a hexagonal hafnium chromium arsenide HfCrAs(20-21) slab [P-62m] was studied in DFT-r2SCAN, where its surface energy equals 1.63 J/m².